Calculated properties

crystal  space group  system  method  remark  theoretical E_gap [eV]  measured
dolomite-type MgSn(BO3)2  -  -  HSE06  -  5.91  -
NH4NiWSe4  P1  -  HSE06  -  1.68  -
Rb2CsNbO4  I-42m  [001], [100] shear strain component = +3%  GW (G₀W₀@HSE06)  -  5.65  -
CaBi3  P-1  -  r2SCAN+rVV10  -  0.00  CaBi3 (phase not stated): band gap = 0 eV (a metal, no gap)
sodium tetrahydroxidozincate  P21/c  -  HSE06  -  5.21  -
Hf5S2Se6Te2  P3m1  +2.4% (0001) biaxial strain, out-of-plane dimension fixed  LAK  -  0.15  -
CsInIBr  Pm  -  HSE06  -  2.30  -
ordered MnS0.75Se0.25  P3m1  cell parameters taken from Cd4S3Se  r²SCAN  -  1.00  -
AlBP2  P3m1  pressure: 2.5 GPa  TPSS  -  0.54  -
MnOs2Al3  Cmmm  cell parameters taken from MnFe2Al3  HSE06  -  0.00  -
CaYAu4Zn2  P4/mmm  -  r²SCAN  -  0.00  -
ZnIn5  Cmmm  -  vdW-DF3-opt1  -  0.00  -
AcSiBO5  P3121  -  r²SCAN  -  5.89  -
L12 Ni3Fe  Pm-3m  -  WC  -  0.00  -
disodium hexachloropalladate  R-3  -  HSE06  -  2.53  -
Na3Nd2ErTe6  C2/m  -  r2SCAN+rVV10  4f levels left out  1.40  -
LiNpHfS4  Imma  -  r²SCAN  -  0.00  -
C24H30Cl4N4O2  P-1  -  HSE06  -  3.60  -
Mg3Zn2Se2Te3  R3m  -  HSE06  -  1.82  -
BaSr4  R-3m  -  OFR2  -  0.00  -
Ba4SeCl6  Imm2  -  HSE06  -  3.65  -
Mg2Cd2HgTe5  Imm2  -  TASK  -  2.20  -
In6CPN  P-1  -  HSE06  -  0.00  -
AlN  F-43m  -  optB86b-vdW  -  3.34  band gap = 5.34 eV (zinc blende, indirect)